DFT results

formula, symmetry, case, method, remark, result
tetragonal YMg2Al5, I4/mmm, -, DFT (r2SCAN), "metallic, and in good metals electrons carry most of the heat", bulk over shear modulus 1.55; longitudinal sound speed 6.58 km/s; transverse sound speed 3.87 km/s; mean sound speed 4.29 km/s; Debye temperature 478 K; minimum lattice thermal conductivity 1.1 W/(m K)
tetragonal SrZnPF, P4/nmm, -, DFT (r2SCAN), -, elastic constant (C11) 144 GPa; elastic constant (C12) 26.1 GPa; elastic constant (C13) 40.0 GPa; elastic constant (C33) 95.1 GPa; elastic constant (C44) 38.1 GPa; elastic constant (C66) 28.4 GPa
hexagonal La6ZnSn2, P-62m, -, DFT (r2SCAN), -, magnetic moment 0.2 μB/atom
orthorhombic Ba3NbF10, Cmcm, -, DFT (r2SCAN), -, volume 16 Å³/atom
monoclinic RbKHfO3, C2/c, -, DFT (r2SCAN), -, volume 19 Å³/atom
trigonal Y2O2Se, P-3m1, temperature: 600 K, DFT (r2SCAN), -, lattice thermal conductivity 7.0 W/(m K); isotopically pure lattice thermal conductivity 7.1 W/(m K); lattice thermal conductivity in 100 nm grains 5.4 W/(m K); lattice thermal diffusivity 3.1 mm²/s; isochoric heat capacity 2.30 MJ/(m³ K); heat capacity weighted anharmonic linewidth percent of frequency 2.7
tetragonal VCr2Ge, P4_2/mmc, -, DFT (r2SCAN), -, volume 13 Å³/atom
monoclinic Nb6C5, -, dilute O on the C site, DFT (r2SCAN), with a chemical potential of -1.19 eV for the replaced atom, heat of solution from its element -3.14 eV
monoclinic Zr2TaMo3, P2/m, -, DFT (PBEsol), -, lowest optical phonon at the zone centre (negative if imaginary) 82.10 cm⁻¹; electron-phonon coupling constant λ 0.872; electrons' mean free path at 300 K 3.487 nm
hexagonal SrGaAl, P-6m2, -, DFT (r2SCAN), -, nearest neighbours (Ga–Al) 2.53 Å; nearest neighbours (Sr–Ga) 3.50 Å
trigonal Pd2ZrO6, P-31m, -, hybrid DFT (HSE06), -, electronic permittivity 7.25; refractive index 2.69; birefringence 0.335; reflectance below the gap 0.210; electronic polarisability 16.4 Å³ per formula unit
monoclinic Ag5Sn2Se7, C2, -, r²SCAN+rVV10, -, field gradient Vzz (Sn) 8.74 ×10²¹ V/m²; field gradient's asymmetry (Sn) 0.13
triclinic C28H26FeN4O18, P-1, -, r²SCAN+rVV10, -, "electrons per atom (filled shells, C 2p) 2.2; band centre from the Fermi level (filled shells, C 2p) -6.83 eV; electrons per atom (filled shells, O 2p) 4.6; band centre from the Fermi level (filled shells, O 2p) -5.47 eV"
scheelite LiYF4 (101), -, 9.3 Å slab, optB88-vdW, doubtful: the cell's symmetry or starting geometry may have kept it from a lower structure, surface ionization energy 8.2 eV
tetragonal TiNb4Mn5, P4/mmm, -, DFT (r2SCAN), -, plasma energy 4.8 eV; root mean square Fermi speed 0.61 ×10⁶ m/s; states of both spins at Fermi level 0.33 per eV per atom; electron phonon coupling lambda 0.14; transport electron phonon coupling 0.13; phonon energy below which half of the transport coupling lies 27 meV
triclinic C9H17B9FeO2, P-1, -, r²SCAN+rVV10, -, electron density of states mass 12 m_e; effective density of conduction states at 300 K 1.1e+21 per cm³; distance to the next conduction band 0.00 eV; hole mass 34 m_e; hole density of states mass 12 m_e; effective density of valence states at 300 K 1.1e+21 per cm³
orthorhombic Y2IrSn6, Cmmm, -, DFT (r2SCAN), -, states at the Fermi level per eV per atom of its element (Y 4d) 0.51; states at the Fermi level per eV per atom of its element (Ir 5d) 0.32; states at the Fermi level per eV per atom of its element (Sn 5s) 0.040; states at the Fermi level per eV per atom of its element (Sn 5p) 0.30
monoclinic LiGa(BO3)(OH)·H2O, Cc, -, r²SCAN+rVV10, -, hole density of states mass 9.4 m_e; effective density of valence states at 300 K 7.2e+20 per cm³; distance to the next valence band 0.00 eV
Hf(Se2O5)(SeO4), Cc, -, DFT (r2SCAN), -, elastic constant (C46) 5.6 GPa
orthorhombic Li2Si2O5, Ccc2, -, DFT (r2SCAN), -, largest Pockels coefficient 0.83 pm/V; largest n3r 3.15 pm/V; largest n3r over the permittivity along the field 0.59 pm/V
orthorhombic Zr3Fe4Si4 (114), Immm, -, r²SCAN+rVV10, -, work function 4.1 eV
monoclinic Ir2B, P2_1/m, -, DFT (r2SCAN), -, magnetic moment 0.0 μB/atom
tetragonal Mg5Au4Zn4, I4/m, -, DFT (r2SCAN), -, resistivity times mean free path along worst axis 18.4 ×10⁻¹⁶ Ω m²
YInSe3, R3m, -, r²SCAN+rVV10, -, formation energy -1.4 eV/atom
hexagonal V4GaAlN2 (10-10), P-6m2, "top layer Ga (out of V2Ga), then 2 V (out of V2Al) and 2 N", DFT (r2SCAN), -, work function 4.0 eV
orthorhombic CoAsS, Pmn2_1, missing S atom, r²SCAN with HSE06 band edges, -, transition level above valence band (0/-1) 0.24 eV; transition level below conduction band (0/-1) 0.58 eV
Co3B, Pnma, -, DFT (r2SCAN), "In frozen waves, with the same functional and other k-points, the mode nearest to the one at 370i cm⁻¹ lies at 170i, so that frequency is doubtful; In frozen waves, with the same functional and other k-points, the mode nearest to the one at 61 cm⁻¹ lies at 76, so that frequency is doubtful", bulk modulus 241 GPa
monoclinic Ba3Co2RuO9, Cm, -, r²SCAN+U, -, "rms displacement at 298 K (Ba, a) 0.078 Å; rms displacement at 298 K (Ba, b) 0.078 Å; rms displacement at 298 K (Ba, c) 0.095 Å; rms displacement at 298 K (Co, a) 0.062 Å; rms displacement at 298 K (Co, b) 0.062 Å; rms displacement at 298 K (Co, c) 0.059 Å"
orthorhombic CaYbAgSi3, Fmmm, -, DFT (r2SCAN), -, unscreened plasma energy of free electrons 2.08 eV; least unscreened plasma energy over polarisations 1.50 eV; lowest plasmon 13.98 eV; sunlight absorbed by an opaque piece 56 %; daylight through a 10 nm film 29 %; width of hyperbolic range 0.00 eV
rhombohedral BaPbIn2Br6, R3, -, r²SCAN+rVV10 shifted to the HSE06 gap, -, onset of direct absorption at 1 per μm 2.91 eV; calculated onset above band gap 0.11 eV; direct absorption at 589 nm 0.00 per μm; efficiency of an ideal solar cell 0.5 μm thick by direct absorption 5.5 %
monoclinic KAuCl4, P2_1/c, -, r²SCAN with spin–orbit coupling, "The undoped crystal's own electrons and holes change the coefficient by 10 μV/K or more up to 10¹⁸ per cm³ at 900 K, and the second set's often at heavier doping and lower temperature too. Those values hang on the gap, and on giving electrons and holes the same relaxation time. r2SCAN usually makes a gap too narrow. HSE06 gives these bands a gap of 2.59 eV; The holes are so heavy that they may hop rather than move in bands, which the calculation assumes", "undoped Seebeck coefficient (best conducting, 900 K) -851 μV/K; undoped Seebeck coefficient (second, 900 K) -612 μV/K; undoped Seebeck coefficient (third, 900 K) -506 μV/K"
K3VO3S, P21/m, "O vacancy, site 4f at 0.05 0.52 0.24", r²SCAN with HSE06 band edges, -, emission width at 300 K (hole capture at charge 0) 0.46 eV